First-principles data

Task: estimate the r2SCAN result for Mg2Rh [Pnma].
Answer: volume of the unit cell 197.4 Å³, number of atoms in the cell 12 and volume per atom 16.45 Å³

Task: estimate the vdW-DF2 result for Cs2AuF [R-3m, no. 166].
Answer: volume of the unit cell (hexagonal axes) 447.7 Å³ and number of formula units Z 3

Q: What does PBEsol give for B7N4P3 [R3m]?
A: The volume of the unit cell (hexagonal axes, 42 atoms) is 345.2 Å³ and the volume per atom is 8.219 Å³.

Q: What does r2SCAN+D4 give for LiC32O4N2H33 [P1, no. 1]?
A: The volume of the unit cell (Z = 1) is 606.2 Å³.

Task: estimate the HSE06 result for MgTe [P42/mnm].
Answer: volume of the unit cell 281.4 Å³ and number of atoms in the cell 8

Q: What does MS2 give for rock-salt MoN?
A: The volume of the unit cell is 80.66 Å³ and the number of formula units Z is 4.

Task: estimate the PET-MAD-S 1.6 (machine-learned potential) result for LiBaBi [P-6m2, no. 187].
Answer: volume of the unit cell 101.5 Å³, number of formula units Z 1 and volume per atom 33.85 Å³

Q: What does MEAM (force field) give for B2 NiMn?
A: The volume of the unit cell is 23.36 Å³ and the number of atoms in the cell is 2.

Q: What does PET-MAD-S 1.6 (machine-learned potential) give for LuSeF [Cmcm]?
A: The volume of the unit cell (Z = 4) is 245.2 Å³.

Q: What does r2SCAN+U+rVV10 give for CaNi3O6 [P63/m, no. 176]?
A: The volume of the unit cell is 231.2 Å³ and the number of formula units Z is 2.

Task: estimate the r2SCAN result for Li7Ga [P-1, no. 2].
Answer: volume of the unit cell (8 atoms) 143.2 Å³

Task: estimate the r2SCAN+rVV10 result for Cs2Na2USe4 [C2/m, no. 12].
Answer: volume of the unit cell (Z = 2) 572.2 Å³ and volume per atom 31.79 Å³

Q: What does N12 give for Ta2Cu [I4/mmm]?
A: The volume of the unit cell (Z = 2) is 94.70 Å³ and the volume per atom is 15.78 Å³.

Q: What does PBEsol give for InGeSbTe4 [I-4m2, no. 119]?
A: The volume of the unit cell is 421.5 Å³ and the number of formula units Z is 2.

Q: What does r2SCAN give for IrRhPt4Al6 [I4/mmm]?
A: The volume of the unit cell is 340.2 Å³ and the number of formula units Z is 2.

Q: What does PBEsol give for SnSi6C7 [R3m, no. 160]?
A: The volume of the unit cell (hexagonal axes, 42 atoms) is 466.1 Å³.

Task: estimate the LDA result for Rb2PbPBr [Cmmm, no. 65].
Answer: volume of the unit cell 348.1 Å³ and number of atoms in the cell 10

Task: estimate the r2SCAN result for Ta2BC [Cmcm, no. 63].
Answer: volume of the unit cell 181.1 Å³ and number of atoms in the cell 16

Q: What does r2SCAN give for BaSrNb2O6 [Fm-3m]?
A: The volume of the unit cell is 539.2 Å³ and the number of formula units Z is 4.

Q: What does r2SCAN+rVV10 give for Ni2Fe(CN)6 [P-31m]?
A: The volume of the unit cell is 180.4 Å³ and the number of formula units Z is 1.

Q: What does r2SCAN+rVV10 give for Nb2CSe2 [R-3m, no. 166]?
A: The volume of the unit cell (hexagonal axes, 15 atoms) is 262.5 Å³ and the volume per atom is 17.50 Å³.

Task: estimate the SevenNet-0+D3(BJ) (machine-learned potential) result for BiSbSe2Te [C2/m, no. 12].
Answer: volume of the unit cell (Z = 4) 578.7 Å³

Q: What does PBEsol give for InBNAs [R3m, no. 160]?
A: The volume of the unit cell (hexagonal axes) is 177.7 Å³ and the number of atoms in the cell is 12.

Task: estimate the r2SCAN result for Zr5AgBi3 [P63/mcm, no. 193].
Answer: volume of the unit cell (18 atoms) 406.4 Å³